First-principles data

formula  symmetry  method  lowest optical phonon at the zone centre (negative if imaginary) [cm⁻¹]
AlZr2Sn  I4/mmm  MACE-MPA-0 (machine-learned potential)  105.6
LaLu₂O₄  #63  PBEsol  50.77
Ba₄SrTe₅  #166  HSE06  34.86
IrAgSn₄  #123  PET-OMat-S (machine-learned potential)  43.27